Within DFT (PBEsol), Pt8 Ta1 V1 (Cmmm) is found to have a conventional cell volume (20 atoms) of 299.5 Å³. Al1 Li1 Pd2 (Fm-3m) was studied in DFT (r2SCAN), where its unit-cell volume equals 214.1 Å³, its number of formula units Z equals 4 and its volume per atom equals 13.38 Å³. O4 Pb3 Sn1 (I4mm) was studied in DFT (PBEsol) (remark: doubtful: it relaxed to a cell whose proportions differ from the given one's by over 8%), where its unit cell volume equals 310.2 Å³ and its number of formula units Z equals 2. Rb2NaGdCl6 (P21/c) was studied in r²SCAN+rVV10, where its unit-cell volume (20 atoms) equals 585.0 Å³. Ag1 Ba1 Si1 (P6$_3$/mmc) was studied in r²SCAN+SOC, where its volume of the unit cell (Z = 2) equals 168.2 Å³ and its volume per atom equals 28.03 Å³. Mo1 Si1 Ti1 (P-62m) was studied in DFT (r2SCAN), where its conventional cell volume equals 135.0 Å³, its number of atoms in the cell equals 9 and its volume per atom equals 15.00 Å³. Nb1 Se4 Ti1 (P2/m) was studied in HSE06+D3(BJ), where its conventional cell volume (Z = 1) equals 119.7 Å³. K4RuO4 (I4/m) was studied in DFT (r2SCAN), where its volume of the unit cell equals 325.4 Å³, its number of formula units Z equals 2 and its volume per atom equals 18.08 Å³.